Simulation summary

Formula	Space group	Case	Theory	GGA-PBEsol bandgap Eg [eV]
Cr2La3N6	No. 139	compare: mixture	PBEsol	0.00